1. α-WCl6: r²SCAN unit-cell volume (hexagonal axes) 580.0 Å³, number of atoms in the cell 21, volume per atom 27.62 Å³
2. AlFeO3 (Amm2): r²SCAN (remark: not the ground state; doubtful) unit-cell volume 107.7 Å³, number of atoms in the cell 10, volume per atom 10.77 Å³
3. triclinic V2O5 (P-1, no. 2): PET-MAD-S 1.6+D3(BJ) (machine-learned potential) unit-cell volume 180.3 Å³, number of formula units Z 2, volume per atom 12.88 Å³
4. MnVCl6 (Fdd2): PBE unit-cell volume (Z = 8) 1651 Å³
5. monoclinic LuRuIr2B4 (P21/m, no. 11): PBEsol unit-cell volume 172.0 Å³, number of atoms in the cell 16
6. 12R-Cs2NaAlF6: r²SCAN unit-cell volume (hexagonal axes) 980.4 Å³, number of formula units Z 6, volume per atom 16.34 Å³
7. CsOsF6 (R-3m): vdW-DF-C09 unit-cell volume (hexagonal axes) 414.5 Å³, number of atoms in the cell 24
8. LaFeC2 (Amm2): r²SCAN unit-cell volume (Z = 2) 114.1 Å³, volume per atom 14.26 Å³
9. tetragonal ScHf3Ni12 (P4/mmm, no. 123): r²SCAN unit-cell volume 200.3 Å³, number of formula units Z 1, volume per atom 12.52 Å³
10. Li2PdH4 (I4/mmm): PBEsol unit-cell volume 127.1 Å³, number of formula units Z 2
11. orthorhombic SrTi3O4 (Ama2, no. 40): r2SCAN+U unit-cell volume (32 atoms) 417.3 Å³, volume per atom 13.04 Å³
12. tetragonal ordered Ba0.5Sr0.5TiO3 (P4/mmm, no. 123): rigid-ion Morse (force field) unit-cell volume 124.5 Å³, number of atoms in the cell 10
13. cubic CaPt2Cd (Fm-3m, no. 225): optB88-vdW unit-cell volume (Z = 4) 308.5 Å³
14. hexagonal Re2C (P63/mmc, no. 194): r²SCAN unit-cell volume (6 atoms) 69.06 Å³, volume per atom 11.51 Å³
15. orthorhombic Ta3PtN (Pmmm, no. 47): PBEsol unit-cell volume (Z = 1) 72.69 Å³
16. monoclinic Ag2PbSiF8 (P2/m, no. 10): r²SCAN unit-cell volume (12 atoms) 171.1 Å³
17. cubic BaSnO3 (Pm-3m, no. 221): r²SCAN unit-cell volume (5 atoms) 70.95 Å³, volume per atom 14.19 Å³
18. orthorhombic SnClI (Pnma, no. 62): r2SCAN+rVV10 unit-cell volume (12 atoms) 379.4 Å³, volume per atom 31.62 Å³
19. fcc Ca (Fm-3m): r2SCAN+D3 unit-cell volume (4 atoms) 168.7 Å³
20. beta-K2SO4-type Tl2SeO4: HSE06 unit-cell volume 567.8 Å³, number of atoms in the cell 28
21. hexagonal Ca3AlN3 (P63/m, no. 176): r²SCAN unit-cell volume 223.9 Å³, number of formula units Z 2
22. monoclinic NpAsTe (P21/m, no. 11): r²SCAN unit-cell volume 160.2 Å³, number of formula units Z 2, volume per atom 26.70 Å³
23. chalcopyrite MgSnP2: rMS-RPBEl unit-cell volume 410.1 Å³, number of atoms in the cell 16
24. Cu2RuO5 (P-1): r²SCAN unit-cell volume 324.8 Å³, number of formula units Z 4
25. monoclinic In5SbAs2P2 (C2, no. 5): r2SCAN+rVV10 unit-cell volume 563.4 Å³, number of formula units Z 2
26. InGa5AsSb5 (Cm): PBE unit-cell volume (24 atoms) 718.4 Å³, volume per atom 29.93 Å³
27. MgCdS2 (Cm): r²SCAN unit-cell volume 767.6 Å³, number of formula units Z 8, volume per atom 23.99 Å³
28. tetragonal Sr3Mo2Se7 (I4/mmm, no. 139): PET-OMat-S (machine-learned potential) unit-cell volume 640.0 Å³, number of atoms in the cell 24
29. rhombohedral ordered NaTa0.5Nb0.5O3 (R3, no. 146): PBE unit-cell volume (hexagonal axes) 368.2 Å³, number of atoms in the cell 30
30. trigonal GaAl2P3 (P-3m1, no. 164): PBE unit-cell volume (Z = 2) 199.3 Å³
31. rhombohedral Cu2AlGaO4 (R-3m, no. 166): PBEsol unit-cell volume (hexagonal axes) 249.6 Å³, number of formula units Z 3
32. hexagonal Ba2Au3In6 (P-62m, no. 189): r²SCAN unit-cell volume 300.7 Å³, number of atoms in the cell 11